Computed values

| Formula | Symmetry | Theory | Result |
|---|---|---|---|
| CaZnSn | F-43m | PET-MAD-S 1.6 (machine-learned potential) | volume of the conventional unit cell (12 atoms) 295.7 Å³ |
| RbSbB<sub>2</sub>O<sub>6</sub> | Cc | r2SCAN | unit cell volume 512.8 Å³; number of atoms in the cell 40; volume per atom 12.82 Å³ |
| CaScSb | P4/nmm | optB88-vdW | conventional cell volume (6 atoms) 161.3 Å³ |
| 2H-SiGe | - | PET-OMAD-S (machine-learned potential) | unit cell volume 84.76 Å³; number of formula units Z 2 |